Calculated properties

PET-OMAD-S (machine-learned potential) predicts that KLaS2 (R-3m) (+4.5% biaxial strain in the (0001) plane) has a lowest optical phonon at the zone centre (negative if imaginary) of 71.64 cm⁻¹, a mean lattice thermal conductivity at 300 K of 1.298 W/(m K), a lattice thermal conductivity across the c axis at 300 K of 1.426 W/(m K), a lattice thermal conductivity along the c axis at 300 K of 1.042 W/(m K) and a mean lattice thermal conductivity at 300 K with a single isotope of each element of 1.300 W/(m K).
PBE+D3(BJ) predicts that white tin (Sn) (1.5 GPa) has a lowest optical phonon at the zone centre (negative if imaginary) of 44.18 cm⁻¹.
PET-MAD-S 1.6 (machine-learned potential) predicts that fluorite-type H2La (Fm-3m) ((001) plane strained biaxially by +1%, remaining dimensions unchanged) has a lowest optical phonon at the zone centre (negative if imaginary) of 769.1 cm⁻¹.
vdW-DF2 predicts that AlMo3 (Pm-3m) has a lowest optical phonon at the zone centre (negative if imaginary) of 127.2 cm⁻¹.
MACE-MPA-0 (machine-learned potential) predicts that N3NbTa2 (R32) has a lowest optical phonon at the zone centre (negative if imaginary) of 150.2 cm⁻¹.
PBEsol gives AlCu2Ru (F-43m) a lowest optical phonon at the zone centre (negative if imaginary) of 174.2 cm⁻¹, an electron-phonon coupling constant λ of 0.165 and an electrons' mean free path at 300 K of 15.69 nm.
PBEsol gives AlGaInP3 (P3m1) (under uniaxial strain of +2.4% in the [0001] direction) a lowest optical phonon at the zone centre (negative if imaginary) of 60.21 cm⁻¹, a mean lattice thermal conductivity at 300 K of 31.56 W/(m K), a lattice thermal conductivity across the c axis at 300 K of 36.05 W/(m K), a lattice thermal conductivity along the c axis at 300 K of 22.59 W/(m K) and a mean lattice thermal conductivity at 300 K with a single isotope of each element of 32.11 W/(m K).
GFN1-xTB (tight binding) predicts that wurtzite CSi (biaxially strained by -2.25% in the (10-10) plane) has a lowest optical phonon at the zone centre (negative if imaginary) of 226.0 cm⁻¹.
PBEsol predicts that AlB2-type B2Mg (P6/mmm) has a lowest optical phonon at the zone centre (negative if imaginary) of 342.5 cm⁻¹ and an electrons' mean free path at 300 K of 19.73 nm.
PBEsol predicts that RbS2Y (R-3m) has a lowest optical phonon at the zone centre (negative if imaginary) of 78.05 cm⁻¹, a mean lattice thermal conductivity at 300 K of 4.162 W/(m K), a lattice thermal conductivity across the c axis at 300 K of 4.673 W/(m K), a lattice thermal conductivity along the c axis at 300 K of 3.138 W/(m K) and a mean lattice thermal conductivity at 300 K with a single isotope of each element of 4.202 W/(m K).
bond-order (force field) predicts that AsGa (under uniaxial strain of -2.4% in the [110] direction) has a lowest optical phonon at the zone centre (negative if imaginary) of 308.4 cm⁻¹.
PBEsol gives AgCuS (Cmcm) a lowest optical phonon at the zone centre (negative if imaginary) of 33.02 cm⁻¹.